At the r²SCAN+rVV10 level, I-42d AgGaTe2(101) on F-43m GaP(110) shows a work of separation W_sep of 0.533 J m-2, a minimum distance across the interface d_min of 2.42 Å and an interfacial dipole shift of -0.228 eV.

According to MACE-MPA-0 (machine-learned potential), VCd₃ in Pm-3m has a compression modulus of 62 GPa.

According to r²SCAN, Pd7AuTe2 in I4/mmm has a compression modulus of 136 GPa.

At the r²SCAN+rVV10 level, Ba₂LaAl₂Sb₄ in C2/m shows an ωp of 2.38 eV, a root-mean-square Fermi velocity of 3.95 ×10⁵ m/s, an interconnect figure of merit ρλ of 42.2 ×10⁻¹⁶ Ω m², a lowest free-carrier plasma energy of 1.29 eV, a largest principal value of ωp of 3.51 eV and a resistivity × MFP along the best axis of 24.3 ×10⁻¹⁶ Ω m².

According to r²SCAN, La₂ScTiS₆ in P2₁/c has a ΔHf of -2.22 eV/atom.

According to r²SCAN with spin–orbit coupling, VFeRuSi in F-43m has a MCA constant of -0.45 MJ/m³ and a magnetocrystalline energy of -0.14 meV per magnetic atom.

At the r²SCAN with spin–orbit coupling level, Rb₂K₂O(NO₂)₂ in Immm shows a valence-band spin-splitting energy of 0.00 meV, a spin-splitting parameter α of the valence band of 0.00 eV Å, a SOC-induced conduction-band spin splitting of 0.00 meV and a spin-splitting parameter α of the conduction band of 0.00 eV Å.

According to r²SCAN, Sc₂Ru₅AlB₂ in P4/mbm has a volume-normalised absorption cross-section of a small spherical particle in water over 400–700 nm of 14 μm²/μm³ and a volume-normalised absorption cross-section of a small spherical particle in water over 700–1350 nm of 7.2 μm²/μm³.